Simulation summary

compound	theory	energy of the α-NaFeO2-type polymorph relative to this structure [meV atom⁻¹]
chalcopyrite CuInTe2	r²SCAN+rVV10	152